DFT results

| Formula | Space group | Theory | Result |
|---|---|---|---|
| La2CoZnSb | P4/mmm | r2SCAN+rVV10 | E_hull 150 meV/atom; cohesive energy E_c 4.19 eV/atom; total DOS at the Fermi energy 0.32 per eV per atom; bare linear specific-heat coefficient γ_b 3.75 mJ/(mol K²); volumetric mass density 6.97 g/cm3; ΔE_f with SOC -0.600 eV/atom |
| orthorhombic Ca2O4Pt | Cmmm | r2SCAN, harmonic | upper bound over lower bound of the lowest forbidden phonon frequency range (DFT-r2SCAN, 1 if there is none) 1; r2SCAN ZPE 64.3 meV/atom; r²SCAN-calculated S_vib at 298 K 131.6 J/(mol K) |
| orthorhombic Ba3Pd2Sn3 | Cmcm | DFT (r2SCAN) | E_hull 87 meV/atom; cohesive energy E_c 3.76 eV/atom; total DOS at the Fermi energy 0.46 per eV per atom; bare linear specific-heat coefficient γ_b 8.72 mJ/(mol K²); volumetric mass density 6.51 g/cm3; ΔE_f with SOC -0.746 eV/atom |
| cubic AgInLaMg | F-43m | DFT (PBEsol) | lowest optical phonon frequency at Γ (imaginary shown as negative) 76.90 cm^-1; linear CTE α_avg (300 K) 16.38 10⁻⁶/K; Grüneisen constant γ at 300 K 1.751; constant-pressure heat capacity at 300 K 100.64 J/(mol K); 298.15 K entropy 178.68 J/(mol K) |
| tetragonal Ga4Gd2Ge2Rh | I4/mmm | DFT (r2SCAN) | E_hull 6 meV/atom; cohesive energy E_c 4.32 eV/atom; total DOS at the Fermi energy 0.28 per eV per atom; bare linear specific-heat coefficient γ_b 5.94 mJ/(mol K²); volumetric mass density 7.95 g/cm3 |
| Rh2FeSi | P4/mmm | DFT (r2SCAN) | E_hull 70 meV/atom; cohesive energy E_c 5.59 eV/atom; total DOS at the Fermi energy 0.43 per eV per atom; bare linear specific-heat coefficient γ_b 4.04 mJ/(mol K²); volumetric mass density 9.28 g/cm3 |
| monoclinic Si2VW | Pm | PET-OMat, harmonic, at constant volume, on a structure that the potential relaxed and DFT didn't | lattice specific heat C_v at 298 K (harmonic phonons, ML potential) 86.8 J/(mol K) |
| PuZrB4 | P6/mmm | DFT (r2SCAN) | E_hull 0.0 meV/atom; cohesive energy E_c 6.40 eV/atom; total DOS at the Fermi energy 0.30 per eV per atom; bare linear specific-heat coefficient γ_b 4.26 mJ/(mol K²); volumetric mass density 9.45 g/cm3; ΔE_f with SOC -0.807 eV/atom |